Calculated properties

| formula | space group | functional | remark | total magnetic moment per atom [μB/atom] |
|---|---|---|---|---|
| chromium titanium sulfide (Cr2TiS4) | C2/m | r2SCAN meta-GGA | the magnetic order is undecided | 1.14 |
| CaMn3(P2O7)2 | P2_1/c | r2SCAN meta-GGA | the magnetic order is undecided | 0.23 |
| rock-salt YbO | - | r2SCAN meta-GGA | - | 0.00 |
| manganese cobalt silicide (Mn3CoSi4) | R3 | r2SCAN+rVV10 | - | 0.78 |
| Mg4(BH4)(BO3)2F | C2 | r2SCAN+rVV10 | - | 0.00 |
| gamma-CuI | - | HSE06+D3 | - | 0.00 |
| KLa7Pt2Rh2Te6 | P-3m1 | r2SCAN+rVV10 | - | 0.00 |
| Hf8NiCo3 intermetallic | P4/mmm | r2SCAN meta-GGA | - | 0.30 |
| ZrCoNi intermetallic | Imma | r2SCAN meta-GGA | - | 0.00 |
| WCo4 intermetallic | I4/m | GGA-PBEsol | - | 0.69 |
| LaMnSbTe | P4/nmm | r2SCAN+rVV10 | - | 0.00 |
| SnB3O6 | P2 | r2SCAN meta-GGA | - | 0.00 |
| Fe3Ir5 | P2/m | HSE06 hybrid DFT | - | 0.00 |
| titanium molybdenum boride (TiMoB2) | Amm2 | r2SCAN+rVV10 | - | 0.00 |
| potassium ruthenium oxide (K3RuO5) | P3_121 | r2SCAN meta-GGA | - | 0.04 |
| Li2CoGeS4 | Pc | r2SCAN meta-GGA | - | 0.00 |